Ru2FeV (Fm-3m); r²SCAN; unit-cell volume 212.1 Å³; number of formula units Z 4
cubic CaZrO3 (Pm-3m, cubic); r²SCAN; unit-cell volume (Z = 1) 69.52 Å³
SrIr2O6 (P-31m, trigonal); GGA-PBEsol (remark: doubtful); unit-cell volume (9 atoms) 124.7 Å³
Ru2TiGe (Fm-3m); PBE+D3; unit-cell volume 217.9 Å³; number of formula units Z 4; volume per atom 13.62 Å³
CrCo2In Heusler alloy; SevenNet-l3i5 (machine-learned potential); unit-cell volume 213.5 Å³; number of formula units Z 4; volume per atom 13.34 Å³
InGa2N3 (I-4m2); GGA-PBEsol; unit-cell volume 151.7 Å³; number of formula units Z 2
CoNi3Rh (C2/c, monoclinic); r²SCAN; unit-cell volume 454.4 Å³; number of formula units Z 8
Be2HfF8 (P-4n2, tetragonal); r²SCAN; unit-cell volume 267.7 Å³; number of formula units Z 2
CaAu2AgZn2 (P-3m1); r2SCAN+SOC; unit-cell volume (6 atoms) 114.3 Å³
LiNiGe2O6 (C222, orthorhombic); PBE+U; unit-cell volume (20 atoms) 311.6 Å³
Li2NbTaO6 (R3, rhombohedral); LDA; unit-cell volume (hexagonal axes) 319.8 Å³; number of formula units Z 3
Na4AuBi5 (P4/mmm, tetragonal); r2SCAN+rVV10; unit-cell volume 273.0 Å³; number of atoms in the cell 10; volume per atom 27.30 Å³